Within r2SCAN+rVV10, La1 Np1 Rb2 S4 [P2/m, No. 10] is found to have a magnetic moment of 0.00 Bohr magnetons per atom.

Within GGA-PBEsol, Ag2 Be1 Se4 Sn1 [I-42m, No. 121] (under biaxial strain of -1% in the (001) plane) is found to have an electronic density of states near the Fermi level (within about 0.2 eV) of 0.093 states/eV per atom, a total energy per atom referenced to zero strain of 0.911 meV per atom and a mean in-plane stress σ_∥ (positive = tensile) of -0.617 GPa.

Cl6 Cs2 Rb1 Ru1 [Fm-3m, No. 225] was studied in r2SCAN+rVV10, where its average electron effective mass equals 8.20 m₀.

Co1 F6 Sn1 Zn1 [P312, No. 149] was studied in r2SCAN+U, where its Pugh ratio (K/G) equals 3.41, its v_l equals 4.78 km/s, its speed of sound (transverse waves) equals 2.20 km/s, its mean sound speed equals 2.48 km/s, its characteristic Debye temperature Θ equals 305 K and its minimum lattice thermal conductivity κ_min equals 0.88 W/mK.

Within r²SCAN, Cu2 Ga5 Sr1 [Immm, No. 71] is found to have a bulk modulus B_0 of 73 GPa.

Yb2GeSe4 [P21/m] was studied in r2SCAN+rVV10, where its magnetic moment equals 0.01 Bohr magnetons per atom.

Mo1 N4 Ti4 [I4/m, No. 87] was studied in r²SCAN, where its stiffness coefficient c11 equals 544 GPa, its stiffness coefficient c12 equals 170 GPa, its stiffness coefficient c13 equals 120 GPa, its stiffness coefficient c33 equals 561 GPa, its stiffness coefficient c44 equals 151 GPa and its stiffness coefficient c66 equals 183 GPa.

Within r2SCAN with HSE06 band edges, a substitutional O impurity at the N site in N3 Sr2 V1 [C2/c, No. 15] (8f site at (0.22, 0.34, 0.37), most favorable growth conditions for the defect) (remark: further charges may be stable) is found to have a formation energy at the VBM for charge state +1 of -1.61 eV.